{"formula": "BeZn3Te4", "sg": "P-43m", "xc": "HSE06", "calculated minimum vertical gap between the valence and conduction bands [eV]": 2.81}
{"formula": "AlCuCoRu", "sg": "P4mm", "case": "applied [001]–[110] shear of +4.5%", "xc": "HSE06", "remark": "doubtful: the run may have ended in a false, metastable or unconverged electronic or spin state", "DOS within ~0.2 eV of EF [states/eV per atom]": 0.343, "DOS spin polarization near EF [%]": -42.60, "largest single-site spin moment (m_max) [μ_B]": 1.764}
{"formula": "jimboite (Mn3B2O6)", "xc": "r2SCAN+U", "heat of formation [eV per atom]": -2.36}
{"formula": "V3ZrO9", "sg": "Cc", "xc": "r2SCAN+U", "B0 [GPa]": 52}
{"formula": "MgMn3Rh4", "sg": "Pmmm", "xc": "r2SCAN", "B0 [GPa]": 163}
{"formula": "Cu6CaGe2", "sg": "P4/mmm", "xc": "r2SCAN", "heat of formation [eV per atom]": -0.18}
{"formula": "Ga2SrAs2O7", "sg": "Pnma", "xc": "r2SCAN", "B0 [GPa]": 52}
{"formula": "CuBO2", "sg": "I-42d", "xc": "r2SCAN", "G [GPa]": 80, "E-modulus [GPa]": 214}